MACE-MPA-0 (machine-learned potential) predicts that WAsS5 (C2/c) (remark: without LO-TO splitting) has a highest zone-center phonon of 353 cm-1.

DFT-r2SCAN gives Zr2Si (I4/mcm) (remark: without LO-TO splitting) a highest zone-center phonon of 339 cm-1.

optB88-vdW gives V4MoSc (F-43m) (remark: without LO-TO splitting) a highest zone-center phonon of 320 cm-1.

DFT-r2SCAN predicts that RhKSe2 (R3m) (remark: without LO-TO splitting) has a highest zone-center phonon of 229 cm-1.

DFT-HSE06 predicts that NiWHf2 (P4/mmm) (remark: without LO-TO splitting) has a highest zone-center phonon of 171 cm-1.

DFT-r2SCAN predicts that Nb2HfO4 (I4_1/amd) (with the lattice vectors of HfV2O4) (remark: without LO-TO splitting) has a highest zone-center phonon of 759 cm-1.

r2SCAN+rVV10 gives Tb6Cs2N2Te7 (C2/m) (remark: without LO-TO splitting) a highest zone-center phonon of 575 cm-1.

DFT-r2SCAN predicts that Au2LiSbS4 (I-4) (remark: without LO-TO splitting) has a highest zone-center phonon of 350 cm-1.